With r2SCAN + SOC, we obtain for electrons in the conduction band of LaNbO6Sr2 (space group P2_1/c) a max. power factor/τ (Seebeck magnitude ≥ 100 μV/K, T = 300 K) of 17 ×10¹⁰ W/(m K² s).

With r2SCAN + SOC, we obtain for electrons in BiCuS (space group P1) (remark: The undoped crystal's own electrons and holes change the coefficient by 10 μV/K or more up to 10²⁰ per cm³ at 300 K, up to 10²¹ at 600 K and up to 10²¹ at 900 K, and the second set's often at heavier doping and lower temperature too. Those values, of which some even have their sign reversed, hang on the overlap, and on giving electrons and holes the same relaxation time. r2SCAN can close a real gap. HSE06 gives these bands no gap) a (S²σ/τ)_max at T = 300 K of 2.0 ×10¹⁰ W/(m K² s), a (S²σ/τ)_max at T = 600 K of 6.0 ×10¹⁰ W/(m K² s) and a (S²σ/τ)_max at T = 900 K of 8.3 ×10¹⁰ W/(m K² s).

With HSE06 + SOC, we obtain for electrons in the conduction band of YScO3 (yttrium scandate) (space group Imma) a (S²σ/τ)_max at T = 300 K of 3.9 ×10¹⁰ W/(m K² s), a (S²σ/τ)_max at T = 600 K of 16 ×10¹⁰ W/(m K² s) and a (S²σ/τ)_max at T = 900 K of 33 ×10¹⁰ W/(m K² s).

With HSE06 + SOC, we obtain for electrons in the conduction band of Ag2B2SSe3 (space group C2) a max. power factor/τ (Seebeck magnitude ≥ 100 μV/K, T = 300 K) of 2.3 ×10¹⁰ W/(m K² s) and a max. power factor/τ (Seebeck magnitude ≥ 100 μV/K, T = 600 K) of 6.7 ×10¹⁰ W/(m K² s).

Calculations on electrons in the conduction band of CuHfScSe4 (space group Imma) with HSE06 + SOC yield a (S²σ/τ)_max at T = 300 K of 3.1 ×10¹⁰ W/(m K² s), a (S²σ/τ)_max at T = 600 K of 13 ×10¹⁰ W/(m K² s) and a (S²σ/τ)_max at T = 900 K of 27 ×10¹⁰ W/(m K² s).

With HSE06 + SOC, we obtain for holes in Hg2ZnS3 (space group P3m1) a (S²σ/τ)_max at T = 300 K of 9.5 ×10¹⁰ W/(m K² s), a (S²σ/τ)_max at T = 600 K of 21 ×10¹⁰ W/(m K² s) and a (S²σ/τ)_max at T = 900 K of 33 ×10¹⁰ W/(m K² s).

Calculations on valence-band holes in As4HgIn4Se (space group R3m) with r2SCAN + SOC (remark: The undoped crystal's own electrons and holes change the coefficient by 10 μV/K or more up to 10¹⁹ per cm³ at 300 K, up to 10¹⁹ at 600 K and up to 10²⁰ at 900 K, and the second set's often at heavier doping and lower temperature too. Those values, of which some even have their sign reversed, hang on the gap, and on giving electrons and holes the same relaxation time. r2SCAN can close a real gap) yield a (S²σ/τ)_max at T = 600 K of 20 ×10¹⁰ W/(m K² s) and a (S²σ/τ)_max at T = 900 K of 38 ×10¹⁰ W/(m K² s).

With HSE06 + SOC, we obtain for electrons in r-BS (space group R-3m) a (S²σ/τ)_max at T = 300 K of 52 ×10¹⁰ W/(m K² s), a (S²σ/τ)_max at T = 600 K of 120 ×10¹⁰ W/(m K² s) and a (S²σ/τ)_max at T = 900 K of 180 ×10¹⁰ W/(m K² s).

Calculations on electrons in the conduction band of ordered Hg0.5Cd0.5Se (space group Cm) with r2SCAN + SOC (remark: The undoped crystal's own electrons and holes change the coefficient by 10 μV/K or more up to 10¹⁸ per cm³ at 600 K and up to 10¹⁹ at 900 K, and the second set's often at heavier doping and lower temperature too. Those values hang on the gap, and on giving electrons and holes the same relaxation time. r2SCAN usually makes a gap too narrow. HSE06 gives these bands a gap of 0.54 eV) yield a (S²σ/τ)_max at T = 300 K of 0.50 ×10¹⁰ W/(m K² s), a (S²σ/τ)_max at T = 600 K of 1.8 ×10¹⁰ W/(m K² s) and a (S²σ/τ)_max at T = 900 K of 3.9 ×10¹⁰ W/(m K² s).

Calculations on valence-band holes in Ho2O2S (holmium oxysulfide) (space group P-3m1) with r2SCAN + SOC yield a max. power factor/τ (Seebeck magnitude ≥ 100 μV/K, T = 300 K) of 11 ×10¹⁰ W/(m K² s).

With r2SCAN + SOC, we obtain for valence-band holes in TiSe3 (titanium triselenide) (space group P2_1/m) (remark: The undoped crystal's own electrons and holes change the coefficient by 10 μV/K or more up to 10¹⁹ per cm³ at 300 K, up to 10²⁰ at 600 K and up to 10²⁰ at 900 K, and the second set's often at heavier doping and lower temperature too. Those values, of which some even have their sign reversed, hang on the gap, and on giving electrons and holes the same relaxation time. r2SCAN usually makes a gap too narrow. HSE06 gives these bands a gap of 0.46 eV) a max. power factor/τ (Seebeck magnitude ≥ 100 μV/K, T = 300 K) of 5.2 ×10¹⁰ W/(m K² s).

With r2SCAN + SOC, we obtain for valence-band holes in AgBS2 (space group R3c) a (S²σ/τ)_max at T = 300 K of 6.5 ×10¹⁰ W/(m K² s), a (S²σ/τ)_max at T = 600 K of 12 ×10¹⁰ W/(m K² s) and a (S²σ/τ)_max at T = 900 K of 15 ×10¹⁰ W/(m K² s).

With r2SCAN + SOC, we obtain for electrons in Ir2ZnB2 (space group I4/mmm) (remark: The undoped crystal's own electrons and holes change the coefficient by 10 μV/K or more up to 10²¹ per cm³ at 300 K, up to 10²¹ at 600 K and up to 10²¹ at 900 K, and the second set's often at heavier doping and lower temperature too. Those values, of which some even have their sign reversed, hang on the overlap, and on giving electrons and holes the same relaxation time. r2SCAN can close a real gap. HSE06 gives these bands no gap) a (S²σ/τ)_max at T = 300 K of 1.7 ×10¹⁰ W/(m K² s), a (S²σ/τ)_max at T = 600 K of 3.7 ×10¹⁰ W/(m K² s) and a (S²σ/τ)_max at T = 900 K of 2.6 ×10¹⁰ W/(m K² s).

Calculations on electrons in Sb2AsSe2 (space group C2/m) with r2SCAN + SOC (remark: The undoped crystal's own electrons and holes change the coefficient by 10 μV/K or more up to 10¹⁸ per cm³ at 300 K, up to 10¹⁹ at 600 K and up to 10²⁰ at 900 K, and the second set's often at heavier doping and lower temperature too. Those values hang on the gap, and on giving electrons and holes the same relaxation time. r2SCAN usually makes a gap too narrow. HSE06 gives these bands a gap of 0.29 eV) yield a (S²σ/τ)_max at T = 300 K of 5.4 ×10¹⁰ W/(m K² s), a (S²σ/τ)_max at T = 600 K of 19 ×10¹⁰ W/(m K² s) and a (S²σ/τ)_max at T = 900 K of 39 ×10¹⁰ W/(m K² s).

Calculations on valence-band holes in Nb2PdS6 (space group C2/m) with HSE06 + SOC yield a (S²σ/τ)_max at T = 300 K of 8.0 ×10¹⁰ W/(m K² s), a (S²σ/τ)_max at T = 600 K of 16 ×10¹⁰ W/(m K² s) and a (S²σ/τ)_max at T = 900 K of 19 ×10¹⁰ W/(m K² s).

Calculations on electrons in Cu2CdSnSe2S2 (space group Fmm2) with HSE06 + SOC yield a max. power factor/τ (Seebeck magnitude ≥ 100 μV/K, T = 900 K) of 6.8 ×10¹⁰ W/(m K² s).

With r2SCAN + SOC, we obtain for electrons in the conduction band of As4Cd2SiSn (space group I-4) (remark: The undoped crystal's own electrons and holes change the coefficient by 10 μV/K or more up to 10¹⁸ per cm³ at 900 K, and the second set's often at heavier doping and lower temperature too. Those values hang on the gap, and on giving electrons and holes the same relaxation time. r2SCAN usually makes a gap too narrow. HSE06 gives these bands a gap of 0.89 eV) a max. power factor/τ (Seebeck magnitude ≥ 100 μV/K, T = 900 K) of 4.6 ×10¹⁰ W/(m K² s).

Calculations on valence-band holes in Al6CrO16Sr4 (space group I-4m2) with r2SCAN + SOC yield a (S²σ/τ)_max at T = 300 K of 5.2 ×10¹⁰ W/(m K² s), a (S²σ/τ)_max at T = 600 K of 11 ×10¹⁰ W/(m K² s) and a (S²σ/τ)_max at T = 900 K of 13 ×10¹⁰ W/(m K² s).

With HSE06 + SOC, we obtain for holes in SrCa2BN3 (space group P4/mmm) a (S²σ/τ)_max at T = 300 K of 10 ×10¹⁰ W/(m K² s), a (S²σ/τ)_max at T = 600 K of 25 ×10¹⁰ W/(m K² s) and a (S²σ/τ)_max at T = 900 K of 38 ×10¹⁰ W/(m K² s).

With HSE06 + SOC, we obtain for valence-band holes in Mg(H2PO4)2·4H2O (space group P-1) (remark: The holes are so heavy that they may hop rather than move in bands, which the calculation assumes) a (S²σ/τ)_max at T = 300 K of 3.1 ×10¹⁰ W/(m K² s), a (S²σ/τ)_max at T = 600 K of 2.7 ×10¹⁰ W/(m K² s) and a (S²σ/τ)_max at T = 900 K of 3.0 ×10¹⁰ W/(m K² s).

With HSE06 + SOC, we obtain for electrons in the conduction band of CdIn4P4S (space group R3m) a (S²σ/τ)_max at T = 300 K of 1.2 ×10¹⁰ W/(m K² s), a (S²σ/τ)_max at T = 600 K of 3.4 ×10¹⁰ W/(m K² s) and a (S²σ/τ)_max at T = 900 K of 6.0 ×10¹⁰ W/(m K² s).

With HSE06 + SOC, we obtain for electrons in the conduction band of HgO3V (space group P-1) a (S²σ/τ)_max at T = 300 K of 9.7 ×10¹⁰ W/(m K² s), a (S²σ/τ)_max at T = 600 K of 21 ×10¹⁰ W/(m K² s) and a (S²σ/τ)_max at T = 900 K of 28 ×10¹⁰ W/(m K² s).

With r2SCAN + SOC, we obtain for valence-band holes in InI (indium(I) iodide) (space group Cmcm) a (S²σ/τ)_max at T = 300 K of 8.0 ×10¹⁰ W/(m K² s), a (S²σ/τ)_max at T = 600 K of 23 ×10¹⁰ W/(m K² s) and a (S²σ/τ)_max at T = 900 K of 38 ×10¹⁰ W/(m K² s).

With r2SCAN + SOC, we obtain for electrons in the conduction band of Na3BiO(OH)4·2H2O (space group P-1) a (S²σ/τ)_max at T = 300 K of 6.1 ×10¹⁰ W/(m K² s), a (S²σ/τ)_max at T = 600 K of 7.4 ×10¹⁰ W/(m K² s) and a (S²σ/τ)_max at T = 900 K of 6.8 ×10¹⁰ W/(m K² s).